DFT results

formula; case; functional; remark; E_b (positive means attraction) for neutral pair from neutral constituents [eV]
m-HfO2; H interstitial defect neighboring a missing Hf atom; HSE06; "the host may rearrange around v_Hf–H_i(0); the host may rearrange around v_Hf(0)"; 5.16